First-principles data

ZnIn₂SiN₄ (space group Pmn2₁) was studied in r2SCAN, where its electronic permittivity by r2SCAN equals 5.86.

Within PBE0, a substitutional aluminum impurity at the copper site in H₂CuSe₂O₆ (space group P2₁/c) (1 of 4 replaced) (remark: not the ground state) is found to have a theoretical gap between filled and empty levels of 0.000 eV, a net spin moment of the cell of 2 μB and a largest spin moment on one atom of 0.631 μB.

Ba₃Lu₄O₉ (space group R3) was studied in HSE06, where its lattice thermal conductivity along a at 300 K by the Boltzmann equation in HSE06 equals 1.41 W/(m K), its lattice thermal conductivity along b at 300 K by the Boltzmann equation in HSE06 equals 1.41 W/(m K), its lattice thermal conductivity along c at 300 K by the Boltzmann equation in HSE06 equals 1.64 W/(m K), its free path beyond which half of the heat is carried at 300 K by the Boltzmann equation in HSE06 equals 6.9 nm, its mean lattice thermal conductivity with one isotope of each element at 300 K by the Boltzmann equation in HSE06 equals 1.49 W/(m K) and its share of the heat-carrying phonons' scattering that is by four-phonon collisions at 300 K by the Boltzmann equation in HSE06 equals 10.6 %.

Ta₂VO₆ (space group P3̄1m) was studied in r2SCAN+U, where its bulk modulus equals 141 GPa.

Ti₃WPd₂ (space group Cmmm) (pressurized to 1.5 GPa) was studied in PET-MAD-S 1.6 (machine-learned potential) (remark: without LO-TO splitting), where its highest zone-center phonon frequency equals 270 cm⁻¹.

Within HSE06 + SOC, p-type conduction in CdBeSe₂ (space group Cm) is found to have a highest power factor over relaxation time (300 K) of 5.7 ×10¹⁰ W/(m K² s), a highest power factor over relaxation time (600 K) of 17 ×10¹⁰ W/(m K² s) and a highest power factor over relaxation time (900 K) of 29 ×10¹⁰ W/(m K² s).

Within r2SCAN + SOC, holes in Bi2TiO5 (space group Pnma) is found to have a highest power factor over relaxation time (300 K) of 13 ×10¹⁰ W/(m K² s), a highest power factor over relaxation time (600 K) of 28 ×10¹⁰ W/(m K² s) and a highest power factor over relaxation time (900 K) of 40 ×10¹⁰ W/(m K² s).

RhPtCuGa (space group F4̄3m) was studied in r2SCAN (remark: metallic, and in good metals electrons carry most of the heat), where its bulk over shear modulus equals 3.05, its longitudinal sound speed equals 4.84 km/s, its transverse sound speed equals 2.31 km/s, its mean sound speed equals 2.60 km/s, its Debye temperature equals 325 K and its minimum lattice thermal conductivity equals 0.93 W/(m K).

Ba4SrTa3O12 (space group Im-3m) was studied in r2SCAN, where its mean Bader basin volume (Ba) equals 22.9 Å³, its mean Bader basin volume (Sr) equals 13.8 Å³, its mean Bader basin volume (Ta) equals 9.6 Å³ and its mean Bader basin volume (O) equals 13.7 Å³.

Within r2SCAN, Ca2Rh3Sb (space group R-3m) is found to have a bulk modulus of 118 GPa.

Fm-3m Ag(111) on Fm-3m CeO2(111) was studied in r2SCAN+rVV10, where its shortest distance across equals 2.33 Å and its interface dipole equals 0.0326 eV.

Within r2SCAN with HSE06 band edges, a substitutional lanthanum impurity at the barium site in barium hexafluoroplumbate (space group R3̄) is found to have a unpaired electrons (charge +1) of 0.00, a unpaired electrons (charge 0) of 1 and a unpaired electrons (charge -1) of 0.00.

Within PBEsol+DMFT at 600 K with a fixed double counting, Cr₃GeN (space group P4̄2₁m) (double counting: fixed, kelvin: 600) is found to have a magnetic ions' share of the states at the poorer edge of the gap by DMFT, taken as 0 if there is no gap or a wide band sets it of 0.00 %.

AgGeIrO₆ (space group C2/c) was studied in r2SCAN, where its states at Fermi level with spin-orbit coupling equals 0.15 per eV per atom.

The (041) surface of ZrBi (space group Cmcm) was studied in r2SCAN+rVV10, where its surface energy equals 1.1 J/m².

Within HSE06, Cl on O's site in amorphous TeO2 (remark: this method missed its lab check; a learned potential made the glass; only 2 of 6 sites gave a value) is found to have a standard deviation over sites of the vertical level above valence band (charge -1 to 0) of 0.12 eV.